Simulation summary

Formula	Theory	Result
Cu (111) with a WB2 (0001) overlayer	r2SCAN+rVV10	interfacial work of separation 4.16 J m⁻²; shortest interatomic distance across the interface 2.52 Å; CPD 0.0268 eV
monoclinic Ga2O3 (100) with a La4Ti3O12 (01-12) overlayer	r2SCAN+rVV10	interfacial work of separation 0.988 J m⁻²; shortest interatomic distance across the interface 2.02 Å; interface dipole -2.13 eV
WC (11-20) with a fcc Co (111) overlayer	r2SCAN+rVV10	interfacial work of separation 4.51 J m⁻²; shortest interatomic distance across the interface 1.91 Å; CPD 0.365 eV
AlInP2 (001) [zincblende (100)] with a NaYS2 (10-14) overlayer	r2SCAN+rVV10	interfacial work of separation 0.91 J m⁻²; shortest interatomic distance across the interface 2.72 Å; interface dipole -0.77 eV
Fddd Ag2SO4(111) on I41/amd HfSiO4(110)	r2SCAN+rVV10	interfacial work of separation 0.91 J m⁻²; shortest interatomic distance across the interface 2.15 Å; interface dipole -1.51 eV
Cmcm BaZnOS(010) on Cmcm TlI(010)	r2SCAN+rVV10	interfacial work of separation 0.328 J m⁻²; shortest interatomic distance across the interface 2.91 Å; interface dipole 0.516 eV
Cu2CdSnS4 (001) with a CaF2 (110) overlayer	r2SCAN+rVV10	interfacial work of separation 0.412 J m⁻²; shortest interatomic distance across the interface 2.21 Å; interface dipole -0.957 eV
P63mc InN(10-10) on Fd-3m Si(110)	r2SCAN+rVV10	interfacial work of separation 2.47 J m⁻²; shortest interatomic distance across the interface 1.78 Å; interface dipole -0.753 eV
Sb (0001) with a Sc5Si3 (0001) overlayer	r2SCAN+rVV10	interfacial work of separation 2.13 J m⁻²; shortest interatomic distance across the interface 2.75 Å; CPD -1.70 eV
Ca2ZnN2 (110) with a hexagonal BN (0001) overlayer	r2SCAN+rVV10	interfacial work of separation 0.450 J m⁻²; shortest interatomic distance across the interface 1.63 Å; interface dipole 0.777 eV
GeSb2Te4 (0001) with a hexagonal ZnS (0001)A [4H polytype] overlayer	r2SCAN+rVV10	interfacial work of separation 0.20 J m⁻²; shortest interatomic distance across the interface 2.52 Å; interface dipole 0.36 eV
BaSe (100) with a PtS2 (0001) overlayer	r2SCAN+rVV10	interfacial work of separation 0.40 J m⁻²; shortest interatomic distance across the interface 3.31 Å; interface dipole 0.88 eV